Calculated properties

Calculations on Ba<sub>4</sub>Te<sub>2</sub>I<sub>3</sub> (#71) with r²SCAN yield a volume of the conventional unit cell (18 atoms) of 858.6 Å³ and a volume per atom of 47.70 Å³.

With r²SCAN, we obtain for KNi<sub>2</sub>In<sub>9</sub> (#191) a unit-cell volume (12 atoms) of 287.0 Å³.

Calculations on Mg<sub>2</sub>IrAu (#139) with r²SCAN yield a unit cell volume of 126.5 Å³ and a number of atoms in the cell of 8.

Calculations on Au<sub>7</sub>Ni<sub>2</sub> (#162) with r²SCAN yield a cell volume (9 atoms) of 144.8 Å³.

With HSE, we obtain for CsInP<sub>2</sub>S<sub>7</sub> (#5) a unit-cell volume (Z = 2) of 629.9 Å³.

With GGA-PBEsol, we obtain for RbKHgSb (#186) a volume of the unit cell (8 atoms) of 295.9 Å³ and a volume per atom of 36.99 Å³.

With r²SCAN, we obtain for MgHgPb2As4 (I-4) a conventional cell volume of 474.7 Å³, a number of formula units Z of 2 and a volume per atom of 29.67 Å³.

With r²SCAN, we obtain for CaGeI<sub>4</sub> (#65) a unit cell volume (Z = 2) of 483.0 Å³ and a volume per atom of 40.25 Å³.